DFT results

Ba₂FeH₆ (barium iron hydride) in Fm-3m, #225 | DFT-r2SCAN | computed smallest direct gap: 1.729 eV
Al7P4Sb3 in R3, -2% biaxial strain in the (11-20) plane | DFT-HSE06 | computed smallest direct gap: 2.061 eV | hole mass (harmonic mean over directions): 0.334 m_e | energy relative to the unstrained cell: 9.242 meV/atom | mean in-plane stress, positive in tension: -3.118 GPa
HfZrPtSe₆ (hafnium zirconium platinum selenide) in P3m1, #156 | TPSS (remark: doubtful: the gap is so narrow that the bands may be crossed or inverted) | computed smallest direct gap: 0.907 eV
LiBS₂ in I-42d, #122 | vdW-DF2 | computed smallest direct gap: 2.859 eV